Computed values

Nb2C (space group P-3m1), -1.2% uniaxial strain along [0001] by CHGNet 0.3.0 (machine-learned potential) -> lowest optical phonon at the zone centre (negative if imaginary) 64.90 cm⁻¹
Te4As3PI4 (space group P3m1), +2.4% uniaxial strain along [1-100], other dimensions held by r2SCAN+D3(BJ) -> lowest optical phonon at the zone centre (negative if imaginary) 53.87 cm⁻¹
TiTaW4 (space group Cmmm) by EAM (force field) -> lowest optical phonon at the zone centre (negative if imaginary) 111.2 cm⁻¹
NbZn₂ (space group #139) by HSE03 -> lowest optical phonon at the zone centre (negative if imaginary) 151.8 cm⁻¹
CuPdTiY (space group #216) by SevenNet-0 (machine-learned potential) -> lowest optical phonon at the zone centre (negative if imaginary) 70.37 cm⁻¹
BiBr₆K₂Li (space group #146) by HISS -> lowest optical phonon at the zone centre (negative if imaginary) 28.84 cm⁻¹
Cd₃MgPd₂ (space group #191) by PET-OMat-S (machine-learned potential) -> lowest optical phonon at the zone centre (negative if imaginary) -45.75 cm⁻¹
InPd₃ (space group #221) by MACE-MPA-0 (machine-learned potential) -> lowest optical phonon at the zone centre (negative if imaginary) 101.1 cm⁻¹
B20 GeRu (space group #198), uniaxial [110] strain of +1%, laterally clamped by DFT-PBEsol -> lowest optical phonon at the zone centre (negative if imaginary) 116.1 cm⁻¹
HIOZr (space group #166), P = 8 GPa by DFT (LDA) -> lowest optical phonon at the zone centre (negative if imaginary) 71.94 cm⁻¹
Nb2Pd (space group Fmmm) by DFT-HSE06 -> lowest optical phonon at the zone centre (negative if imaginary) 82.10 cm⁻¹
Mg₄O₅Zn (space group #87) by DFT-PBEsol -> lowest optical phonon at the zone centre (negative if imaginary) 192.5 cm⁻¹